Mg-Ir-Sn compound MgIr2Sn2, thin (10-10)-oriented layer, ~12 Å thick, indexed on the ordered crystal's axes, outermost Ir replaced by Co / PBEsol+DMFT / Sommerfeld coefficient 11.765 mJ/(mol K²)